Simulation summary

[r2SCAN+rVV10] film of In(001) (I4/mmm) on Ca2ZnN2(001) (I4/mmm) (remark: this method failed a lab check: work of separation): interfacial work of separation = 0.826 J/m^2
[DFT-LDA] Ir6FeMo (#123), W substituting for Mo, sublattice concentration 1/4 (remark: not the ground state; doubtful: it includes the strain energy of another functional's geometry): substitution energy E_sub = -0.04 eV
[DFT (r2SCAN)] SrCaAuZn (Amm2): colour parameter L* = 83, colour parameter a* = 5, b* value = 11, C* value in CIELAB color space = 13
[DFT (r2SCAN)] Zn3Cr4Ta2C3 (#15): unscreened plasma frequency = 1.09 eV, root-mean-square Fermi velocity = 1.67 ×10⁵ m/s, electrical resistivity times electron MFP = 75.3 ×10⁻¹⁶ Ω m², ħω_p,min = 0.86 eV, highest plasma frequency ωp in any direction = 1.28 eV, resistivity × MFP along the best axis = 62.4 ×10⁻¹⁶ Ω m²